DFT results

[HSE06+D3] carbon disulfide in Cmce, pressure: 2 GPa: volume per atom = 22.9 Å³ per atom
[PET-OMat-S (machine-learned potential)] Ba-Ca-Sn compound BaCa2Sn in Cmcm: G_Hill = 12.70 GPa, Young's modulus E in the Hill approximation = 31.76 GPa, VRH Poisson's ratio = 0.250, polycrystalline longitudinal sound velocity = 3.317 km/s, v_t (polycrystal) = 1.915 km/s, Θ_D (elastic) = 184.6 K
[HSE06] barium aluminum phosphide Ba3Al3P5 in R-3c, (0001) surface plane, terminated by 3 Ba, with 3 P beneath, from the bulk band edges: surface ionisation energy = 3.30 eV
[r²SCAN with hybrid band edges] GaN–amorphous Ti0.9Ga0.1O1.95 interface (remark: a learned potential made the glass; this method failed a lab check: barrier for electrons): conduction band offset (insulator relative to the semiconductor) = 0.733 eV
[r2SCAN] Ga-Al-Sn compound Ga2Al2Sn in I4/mmm: Al NQCC (absolute value) = 0.245 MHz, maximum aluminum nuclear quadrupole resonance (NQR) frequency = 0.074 MHz, electric field gradient V_zz at Sn = -8.30 ×10²¹ V/m², EFG asymmetry parameter η at the Sn site = 0.00
[r2SCAN] hafnium niobium boride Hf3NbB4 in Amm2: CIELAB lightness L* = 74, CIELAB a* = 0.00, b* = 7, C* = 7
[r2SCAN] Se substituting for P at the Au(001)/InP(001) interface, areal density 1.43 × 10¹⁴ cm⁻² (remark: the reference site may not be converged; a lone dopant may differ; an idealized interface; this method failed its lab check on Si and Ge): interfacial segregation energy relative to bulk InP = -0.81 eV
[r2SCAN] CaScO(BO3) in Pnma: Fröhlich α (electrons) = 5.65, Frohlich coupling strength for holes = 5.83, average ħω_LO = 69 meV
[r2SCAN] Ca-Mg-Au-Ga compound Ca2MgAu2Ga3 in Cm: density of states at the Fermi level with spin-orbit coupling = 0.41 per eV per atom
[r2SCAN] La2Zn2AsSbO2 in P4mm, (001) plane strained biaxially by +0.8%: volume per atom = 20.4 Å³ per atom
[r2SCAN] tungsten manganese phosphide WMnP2 in P63/mmc: maximum ρλ over the transport axes = 26.3 ×10⁻¹⁶ Ω m²
[r²SCAN+U] MnCr3(PO4)6 in P1: electron effective mass = 5.30 m0
[r2SCAN] ZrMoN in P4/nmm: density ρ = 8.27 g/cm³, formation energy with respect to competing phases = 27 meV atom⁻¹, cohesive energy per atom = 6.65 eV atom⁻¹, electronic density of states at the Fermi level N(E_F) = 0.39 per eV per atom
[r2SCAN] InP3 in R-3m: resistivity ρ_a at T = 300 K = 82 μΩ-cm, c-axis resistivity at 300 K = 70 μΩ-cm
[r2SCAN] Nd2Ta2O7Cl2 in C2/m: average on-site force constant of Nd = 199 N/m, average on-site force constant of Ta = 511 N/m, average on-site force constant of O = 215 N/m, average on-site force constant of Cl = 84 N/m
[r2SCAN] strontium iron platinum oxide SrFePtO6 in P312: energy above the convex hull = 51 meV atom⁻¹, cohesive energy per atom = 4.68 eV atom⁻¹, density ρ = 6.05 g/cm³, formation enthalpy with spin-orbit coupling = -1.455 eV atom⁻¹
[r2SCAN] C30H28O4S4 in P-1: band gap E_g neglecting spin-orbit coupling (r2SCAN) = 3.18 eV
[optB88-vdW] zinc vanadium selenide Zn2VSe4 in I-4: density of states within about 0.4 eV of the Fermi energy = 0.312 states/eV per atom, degree of spin polarisation around E_F = 98.55 %, highest spin moment of any atom = 1.222 μB
[r²SCAN+rVV10] thallium copper tin sulfide Tl2CuSnS4 in I-4: volume per atom = 24.6 Å³ per atom
[r2SCAN] Heusler Co2FeGa: average Bader charge of Co = -0.29 e, average Bader charge of Fe = 0.35 e, average Bader charge of Ga = 0.23 e
[HSE06 with spin–orbit coupling] MgSeO3 in Pnma, holes: thermopower at 900 K for a doping level of 1e+18 cm⁻³ = 788 μV K⁻¹, thermopower at 900 K for a doping level of 1e+19 cm⁻³ = 589 μV K⁻¹, thermopower at 900 K for a doping level of 1e+20 cm⁻³ = 391 μV K⁻¹, thermopower at 900 K for a doping level of 1e+21 cm⁻³ = 197 μV K⁻¹
[r²SCAN+U] Ca3Mn2Si4O14 in C2/c: average Bader charge of Ca = 1.66 e, average Bader charge of Mn = 1.85 e, average Bader charge of Si = 3.31 e, average Bader charge of O = -1.57 e
[r2SCAN] barium indium osmium oxide BaInOsO6 in P312: d_NN(Os–O) = 1.88 angstrom, d_NN(In–O) = 2.15 angstrom, d_NN(Ba–O) = 2.73 angstrom
[PBEsol] Ti-V-Ag compound Ti5VAg8 in Cmmm, (001) plane strained biaxially by +2.4% (remark: not the ground state): volume per atom = 16.8 Å³ per atom